- NaCaCeCl6 (space group P-31c): r2SCAN+U V/N 29 Å³ per atom
- Sc2VN3 (space group No. 194): r²SCAN site magnetic moment (max.) 0.52 μB, Js 0.00 T, energetic preference for ferromagnetism over the lowest-lying alternative ordering -6.2 meV per magnetic atom
- Co6NiCu3 (space group P3m1): PBEsol enthalpy of formation 0.1 eV/atom
- In2Te2S (space group No. 44): HSE06 calculated band gap 1.8 eV
- YWN3 (space group No. 15), T/K = 300: r²SCAN cubic anharmonic force as a percentage of the harmonic force at classical thermal displacements 13, percent of heat-carrying phonon scattering due to four-phonon processes 4, tunnelling contribution as a percentage of thermal conductivity 5
- Ca3ZnGe5O14 (space group No. 150): r²SCAN magnitude of the Zn quadrupole coupling constant 7.38 MHz, Zn NQR frequency ν_NQR (highest line) 2.21 MHz
- MnPd8Zn2 (space group No. 12): r²SCAN first-neighbor distance r(Pd–Zn) 2.60 angstrom, first-neighbor distance r(Mn–Pd) 2.65 angstrom
- BaNiHfS3 (space group Cmcm): r²SCAN density of states at the Fermi energy 0.089 per eV per atom
- CdRhF5 (space group No. 15): r²SCAN energy above the hull (EAH) 51 meV atom⁻¹, cohesive energy per atom 3.61 eV/atom, density ρ 5.14 g/cm3
- Cs3Pu2Cl8 (space group No. 2): r2SCAN+rVV10 energy above the hull (EAH) 34 meV atom⁻¹, cohesive energy per atom 3.95 eV/atom, density ρ 4.27 g/cm3, ΔHf (incl. SOC) -2.361 eV/atom
- Na2MnCr2O6 (space group C2/m): r2SCAN+U mean atoms-in-molecules (AIM) basin volume for Na 8.0 Å3, mean atoms-in-molecules (AIM) basin volume for Mn 6.7 Å3, mean atoms-in-molecules (AIM) basin volume for Cr 7.7 Å3, mean atoms-in-molecules (AIM) basin volume for O 13.5 Å3
- Mg3Rh2ZnIn3 (space group No. 189): r²SCAN (remark: metallic, and in good metals electrons carry most of the heat) Pugh ratio (K/G) 2.47, longitudinal sound velocity 4.32 km s⁻¹, shear-wave speed cs 2.22 km s⁻¹, average sound speed v_avg 2.48 km s⁻¹, TD 280 K, glass limit of κ_lat 0.70 W/(m K)